{"formula": "Ca3 Cd1 O8", "sg": "R-3", "xc": "HSE", "unit-cell volume (hexagonal axes) [Å³]": 470.9, "number of atoms in the cell": 36}
{"formula": "Cr1 Ir2 O9 Sr3", "sg": "P4/mmm", "xc": "r²SCAN", "unit-cell volume (15 atoms) [Å³]": 180.6}
{"formula": "Ga3BP4", "sg": "Amm2", "xc": "PET-OMat-S (machine-learned potential)", "unit-cell volume [Å³]": 293.7, "number of atoms in the cell": 16}
{"formula": "CaCrFeP2", "sg": "I-4m2", "xc": "r²SCAN", "unit-cell volume [Å³]": 164.8, "number of formula units Z": 2}
{"formula": "La2HfZrO7", "sg": "Cm", "xc": "GGA-PBEsol", "unit-cell volume (Z = 2) [Å³]": 392.2}
{"formula": "Y4Zr3O12", "sg": "P-1", "xc": "GGA-PBEsol", "unit-cell volume (Z = 1) [Å³]": 247.6}
{"formula": "NiCuO4", "sg": "Amm2", "xc": "rev-vdW-DF2", "unit-cell volume [Å³]": 110.3, "number of formula units Z": 2, "volume per atom [Å³]": 9.195}
{"formula": "Al1 In1 N3 Sc1", "sg": "P3m1", "xc": "GGA-PBE", "unit-cell volume (12 atoms) [Å³]": 132.1, "volume per atom [Å³]": 11.01}
{"formula": "La4 N1 P2 Sb1", "sg": "Cmcm", "xc": "MACE-MPA-0 (machine-learned potential)", "unit-cell volume [Å³]": 907.0, "number of atoms in the cell": 32}
{"formula": "Os1 Ti3", "sg": "Immm", "xc": "MACE-MPA-0 (machine-learned potential)", "unit-cell volume (Z = 2) [Å³]": 125.6}
{"formula": "K1 Lu1 Te2", "sg": "R-3m", "xc": "r²SCAN", "unit-cell volume (hexagonal axes) [Å³]": 413.4, "number of formula units Z": 3, "volume per atom [Å³]": 34.45}
{"formula": "Ca1 Pt3 Sr1 Zn1", "sg": "R3m", "xc": "WC", "unit-cell volume (hexagonal axes) [Å³]": 340.1, "number of atoms in the cell": 18}
{"formula": "SiO2", "sg": "P6222", "xc": "PET-MAD-S 1.6 (machine-learned potential)", "unit-cell volume [Å³]": 123.0, "number of formula units Z": 3}
{"formula": "Co1 I1 Te1", "sg": "Pmmn", "xc": "r2SCAN+rVV10", "unit-cell volume (Z = 2) [Å³]": 157.4}
{"formula": "zinc-blende beryllium selenide", "sg": "F-43m", "xc": "r2SCAN+rVV10", "unit-cell volume (8 atoms) [Å³]": 136.4, "volume per atom [Å³]": 17.05}
{"formula": "Be1 Cu3 O4", "sg": "P-43m", "xc": "r²SCAN", "unit-cell volume (8 atoms) [Å³]": 78.72}
{"formula": "In1 Pt1 Rb3", "sg": "P-6m2", "xc": "r²SCAN", "unit-cell volume [Å³]": 265.2, "number of formula units Z": 1, "volume per atom [Å³]": 53.04}
{"formula": "Ge1 Hf2 N1", "sg": "P63/mmc", "xc": "WC", "unit-cell volume [Å³]": 120.2, "number of formula units Z": 2}
{"formula": "thallium lead triiodide (TlPbI3)", "sg": "Cmcm", "xc": "optB86b-vdW", "unit-cell volume [Å³]": 816.2, "number of formula units Z": 4}
{"formula": "fcc elemental iron", "sg": "Fm-3m", "xc": "MACE-MPA-0 (machine-learned potential)", "remark": "not the ground state", "unit-cell volume (4 atoms) [Å³]": 41.18, "volume per atom [Å³]": 10.30}
{"formula": "Cu1 Sn3 Sr1", "sg": "Cmcm", "xc": "r²SCAN", "unit-cell volume [Å³]": 522.0, "number of atoms in the cell": 20, "volume per atom [Å³]": 26.10}
{"formula": "simple cubic Bi", "sg": "Pm-3m", "xc": "r²SCAN", "unit-cell volume (1 atom) [Å³]": 34.31}
{"formula": "brookite (titanium(IV) oxide)", "xc": "GFN1-xTB (tight binding)", "unit-cell volume [Å³]": 230.7, "number of atoms in the cell": 24}
{"formula": "AlB2-type BaGa2", "xc": "HSE", "unit-cell volume (3 atoms) [Å³]": 87.82, "volume per atom [Å³]": 29.27}
{"formula": "C3 Pb6 Si1", "sg": "R3m", "xc": "vdW-DF2", "unit-cell volume (hexagonal axes, 30 atoms) [Å³]": 790.4}
{"formula": "Hf1 O5 S1", "sg": "Pnma", "xc": "SevenNet-0 (machine-learned potential)", "unit-cell volume (Z = 4) [Å³]": 448.5}
{"formula": "thallium monofluoride (TlF)", "sg": "F-43m", "xc": "CHGNet 0.3.0 (machine-learned potential)", "unit-cell volume (8 atoms) [Å³]": 240.1}
{"formula": "Ba1 La2 Sn1 Te2", "sg": "Cmcm", "xc": "r²SCAN", "unit-cell volume [Å³]": 877.0, "number of formula units Z": 4}
{"formula": "In2Ga2AlP5", "sg": "R3m", "xc": "SCAN", "unit-cell volume (hexagonal axes) [Å³]": 670.4, "number of atoms in the cell": 30, "volume per atom [Å³]": 22.35}
{"formula": "O11 Pb2 Se2 V2", "sg": "P-1", "xc": "SCAN", "unit-cell volume (Z = 2) [Å³]": 476.0}
{"formula": "Ca5 I4 O8 Si2 Sn1", "sg": "P1", "xc": "r²SCAN", "unit-cell volume (Z = 1) [Å³]": 428.2}
{"formula": "Al1 As3 Ga1 In2 P1", "sg": "Cm", "xc": "r2SCAN+D3(BJ)", "unit-cell volume [Å³]": 391.6, "number of formula units Z": 2, "volume per atom [Å³]": 24.48}